Calculated properties

rhombohedral Pb$_{3}$Sn$_{2}$SSe$_{4}$ (space group R3m, No. 160)
functional: mTASK
remark: doubtful
hole eff. mass (directional harmonic avg.): 0.117 m0

monoclinic PaH$_{3}$F$_{9}$ (space group Cc, No. 9)
functional: r²SCAN+rVV10
formation enthalpy: -2.6 eV per atom